With r2SCAN, we obtain for Mn in dilute solid solution in perovskite CaO<sub>3</sub>Ru (remark: it replaces Ru; with a chemical potential of -1.4 eV for the replaced atom) a solution enthalpy referenced to the pure solute element of -4.13 eV.